First-principles data

* cubic BAs in F-43m, temperature: 300: Boltzmann equation in r2SCAN+rVV10 isotropically averaged lattice contribution to the thermal conductivity at room temperature (vdW-corrected r2SCAN) 1424.90 W/(m·K), lowest principal lattice thermal conductivity at room temperature from the phonon Boltzmann equation with r2SCAN force constants 1424.94 W/(m·K), κL anisotropy (max/min) at room temperature from the r²SCAN phonon BTE 1.00, average phonon broadening relative to mode frequency at room temperature from the BTE with the r2SCAN functional 0.00 %, relative coherence contribution to the lattice thermal conductivity at room temperature (BTE, r2SCAN) 0.00 %; vs expt.: thermal conductivity 1300 W/(m K) (cubic)
* B4CoGd2Ir in P2_1/m, monoclinic, temperature: 300: Boltzmann equation in r2SCAN+rVV10 (remark: without scattering by spins) isotropically averaged lattice contribution to the thermal conductivity at room temperature (vdW-corrected r2SCAN) 17.2 W/(m·K), lowest principal lattice thermal conductivity at room temperature from the phonon Boltzmann equation with r2SCAN force constants 14.56 W/(m·K), κL anisotropy (max/min) at room temperature from the r²SCAN phonon BTE 1.34